{"compound": "Ca2PdPt2", "space_group": "Immm", "method": "r²SCAN", "unit-cell volume (Z = 2) [Å³]": 208.7}
{"compound": "IrPb₂", "space_group": "Fm3̄m", "method": "mBEEF", "cell volume [Å³]": 283.6, "number of atoms in the cell": 12}
{"compound": "gallium antimonide (GaSb)", "method": "r²SCAN", "conventional cell volume (8 atoms) [Å³]": 230.5, "volume per atom [Å³]": 28.81}
{"compound": "Zr₇Te", "space_group": "Fm3̄m", "method": "BEEF-vdW", "unit cell volume (32 atoms) [Å³]": 726.3}
{"compound": "HfTaC₂", "space_group": "Fd3̄m", "method": "r²SCAN", "volume of the conventional unit cell [Å³]": 750.7, "number of formula units Z": 16, "volume per atom [Å³]": 11.73}
{"compound": "W₂Co₃Mo₃", "space_group": "C2", "method": "EAM (force field)", "unit cell volume [Å³]": 233.2, "number of atoms in the cell": 16, "volume per atom [Å³]": 14.57}
{"compound": "Na₁₁Ni₅O₁₆", "space_group": "Cm", "method": "r²SCAN+U", "volume of the unit cell (Z = 2) [Å³]": 654.7, "volume per atom [Å³]": 10.23}
{"compound": "Pt₂GaSi", "space_group": "P2₁/m", "method": "GGA-PBEsol", "unit cell volume [Å³]": 122.0, "number of formula units Z": 2, "volume per atom [Å³]": 15.26}
{"compound": "Al₂SbF", "space_group": "P6̄m2", "method": "DFT-LDA", "volume of the conventional unit cell [Å³]": 150.6, "number of atoms in the cell": 8}
{"compound": "PbTaS₂", "space_group": "P6₃/mmc", "method": "r²SCAN", "unit cell volume [Å³]": 175.1, "number of atoms in the cell": 8, "volume per atom [Å³]": 21.89}
{"compound": "Bi₂Sb₃", "space_group": "Cm", "method": "r²SCAN+rVV10", "cell volume [Å³]": 654.4, "number of formula units Z": 4, "volume per atom [Å³]": 32.72}
{"compound": "SnGe₄Pb", "space_group": "P2₁", "method": "r²SCAN", "unit cell volume [Å³]": 330.2, "number of atoms in the cell": 12, "volume per atom [Å³]": 27.52}